First-principles data

| formula | space group | method | remark | mixing enthalpy with respect to Cmmm Na2GeBr4 and Cmmm Na2GeCl4 [meV/atom] |
|---|---|---|---|---|
| Na2GeBr3Cl | Amm2 | HISS | doubtful: the cell and its end members may not have kept one structure | 6.320 |